Computed values

With r2SCAN, we obtain for Cu3ReBr2F6 (C2/m, monoclinic) a N(EF) including spin-orbit coupling of 0.35 per eV per atom.

With r²SCAN+rVV10, we obtain for Fr3Cu2Br7 (I4/mmm, tetragonal) a N(EF) including spin-orbit coupling of 0.25 per eV per atom.

Calculations on Ti3IrSe6 (R-3) with r2SCAN yield a N(EF) including spin-orbit coupling of 0.57 per eV per atom.

Calculations on Li3NpSn2S6 (C2/m, monoclinic) with r2SCAN yield a N(EF) including spin-orbit coupling of 0.32 per eV per atom.

Calculations on Ba6BiSe2Br3 (C2/m, monoclinic) with r²SCAN+rVV10 yield a N(EF) including spin-orbit coupling of 0.37 per eV per atom.

With r2SCAN, we obtain for MnCuAu2 (P4/mmm, tetragonal) a N(EF) including spin-orbit coupling of 0.31 per eV per atom.

With r2SCAN, we obtain for NiRhIr2 (I-4m2) a N(EF) including spin-orbit coupling of 1.09 per eV per atom and an E_coh (SOC) of 5.67 eV/atom.

Calculations on Pd2Pt5Si3 (Cmc2_1, orthorhombic) with r2SCAN yield a N(EF) including spin-orbit coupling of 0.38 per eV per atom.